Formula & Symmetry & Method & Remark & Result \\
\hline
NdZrIr & Pnma & r2SCAN, harmonic & - & ratio of the lowest phonon gap's upper edge to its lower (1 if there is no gap) by r2SCAN 1.06; zero-point energy by r2SCAN 21.9 meV per atom; vibrational entropy at 298 K by r2SCAN 126.0 J/(mol K) \\
Ca2Pt3Al5 & Cmc21 & DFT (r2SCAN) & - & energy above hull 66 meV/atom; cohesive energy 4.84 eV/atom; states at Fermi level 0.43 per eV per atom; unenhanced Sommerfeld coefficient 10.2 mJ/(mol K²); density 7.29 g/cm³; formation energy with spin-orbit coupling -0.918 eV/atom \\
tetragonal Ca2NiCu3Sn4 & P-4m2 & DFT (r2SCAN) & - & energy above hull 45 meV/atom; cohesive energy 3.67 eV/atom; states at Fermi level 0.44 per eV per atom; unenhanced Sommerfeld coefficient 10.3 mJ/(mol K²); density 6.43 g/cm³; formation energy with spin-orbit coupling -0.319 eV/atom \\
amorphous Sb38Ge24Se38 & - & r2SCAN+rVV10 & a learned potential made the glass & vibrational entropy at 300 K 5.17 k_B per atom; zero-point energy 23.6 meV/atom \\
orthorhombic NiRh2 & Pmmm & DFT (r2SCAN) & - & energy above hull 38 meV/atom; cohesive energy 5.14 eV/atom; states at Fermi level 1.13 per eV per atom; unenhanced Sommerfeld coefficient 8.01 mJ/(mol K²); density 11.37 g/cm³ \\
orthorhombic YSc2NiCu2Al3 & Amm2 & DFT (r2SCAN) & - & energy above hull 18 meV/atom; cohesive energy 4.46 eV/atom; states at Fermi level 0.70 per eV per atom; unenhanced Sommerfeld coefficient 14.94 mJ/(mol K²); density 4.79 g/cm³ \\
tetragonal Sr2Pd4As3 & I-4m2 & DFT (r2SCAN) & - & energy above hull 0.0 meV/atom; cohesive energy 4.07 eV/atom; states at Fermi level 0.37 per eV per atom; unenhanced Sommerfeld coefficient 7.92 mJ/(mol K²); density 7.32 g/cm³ \\
tetragonal Y2Rh3IrP4 & P-4m2 & DFT (r2SCAN) & - & energy above hull 74 meV/atom; cohesive energy 5.68 eV/atom; states at Fermi level 0.38 per eV per atom; unenhanced Sommerfeld coefficient 9.0 mJ/(mol K²); density 8.39 g/cm³; formation energy with spin-orbit coupling -1.153 eV/atom \\
amorphous C55H45 at 2.090 g/cm³ & - & r2SCAN+rVV10 & a learned potential made the glass; the glass is under strong stress & vibrational entropy at 300 K 0.506 k_B per atom; zero-point energy 240 meV/atom \\
monoclinic Zr2RhCu & P21/m & DFT (r2SCAN) & - & energy above hull 0.0 meV/atom; cohesive energy 5.71 eV/atom; states at Fermi level 0.55 per eV per atom; unenhanced Sommerfeld coefficient 5.24 mJ/(mol K²); density 8.10 g/cm³ \\
rhombohedral ordered Ga0.5Al0.5P & R3m & DFT (r2SCAN) & - & vibrational entropy (50 K) 3.0 J/(mol K); vibrational entropy (100 K) 11.6 J/(mol K); vibrational entropy (200 K) 30.4 J/(mol K); vibrational entropy (298 K) 46.0 J/(mol K); vibrational entropy (600 K) 77.6 J/(mol K); vibrational entropy (1000 K) 102.4 J/(mol K) \\
monoclinic CoCrSe4 & C2/m & r2SCAN+rVV10 & - & energy above hull 87 meV/atom; cohesive energy 3.70 eV/atom; states at Fermi level 0.56 per eV per atom; unenhanced Sommerfeld coefficient 7.98 mJ/(mol K²); density 6.17 g/cm³ \\